| Compound | Symmetry | Method | Calculated QP gap Eg (G₀W₀, no e–h interaction) [eV] |
|---|---|---|---|
| CrVO4-type indium vanadate | - | G₀W₀@r²SCAN, before the exciton | 5.37 |
| LiMgNbO4 | #91 | G₀W₀@r²SCAN, before the exciton | 6.30 |